Q: What does PBEsol+DMFT give for NiAuIn intermetallic (Imma) (under uniaxial strain of +1% in the [010] direction)?
A: The electronic heat capacity coefficient is 3.528 mJ/(mol K²).

Q: What does PBEsol+DMFT give for L12 Ni3Ti (Pm-3m)?
A: The electronic heat capacity coefficient is 3.540 mJ/(mol K²).

Task: estimate the PBEsol+DMFT result for FePbSi (iron lead silicide) (Ima2) (remark: not the ground state).
Answer: electronic heat capacity coefficient 32.55 mJ/(mol K²)

Q: What does PBEsol+DMFT give for YTi2Ir2 intermetallic (Fmmm)?
A: The electronic heat capacity coefficient is 12.960 mJ/(mol K²).

Q: What does PBEsol+DMFT give for VS2 (R-3m)?
A: The electronic heat capacity coefficient is 7.386 mJ/(mol K²).

Q: What does PBEsol+DMFT give for NiRh3Al8 (Pm-3m)?
A: The electronic heat capacity coefficient is 12.83 mJ/(mol K²).

Q: What does PBEsol+DMFT give for Ga2CuIr2FeTi2 (P-4m2)?
A: The electronic heat capacity coefficient is 20.264 mJ/(mol K²).

Task: estimate the PBEsol+DMFT result for BaRhSnGe2 (barium rhodium tin germanide) (I4mm).
Answer: electronic heat capacity coefficient 4.325 mJ/(mol K²)

Task: estimate the PBEsol+DMFT result for NiCo3Se2S6 (C2/m).
Answer: electronic heat capacity coefficient 19.78 mJ/(mol K²)

Q: What does PBEsol+DMFT give for Ti3Co5Al2 intermetallic (P4/mmm)?
A: The electronic heat capacity coefficient is 43.02 mJ/(mol K²).

Q: What does PBEsol+DMFT give for Co2Cu2Al intermetallic (R-3m)?
A: The electronic heat capacity coefficient is 14.090 mJ/(mol K²).

Task: estimate the PBEsol+DMFT result for Co2Ag3Ru3 intermetallic (Amm2).
Answer: electronic heat capacity coefficient 40.552 mJ/(mol K²)

Q: What does PBEsol+DMFT give for Nb4ZnGaC2 (niobium zinc gallium carbide) (P-6m2)?
A: The electronic heat capacity coefficient is 7.568 mJ/(mol K²).

Q: What does PBEsol+DMFT give for ZrVCN (R-3m)?
A: The electronic heat capacity coefficient is 5.536 mJ/(mol K²).

Task: estimate the PBEsol+DMFT result for CuSiS2Se (C2/m).
Answer: electronic heat capacity coefficient 8.735 mJ/(mol K²)

Q: What does PBEsol+DMFT give for Ni2CuAl3 intermetallic (Cmmm)?
A: The electronic heat capacity coefficient is 3.744 mJ/(mol K²).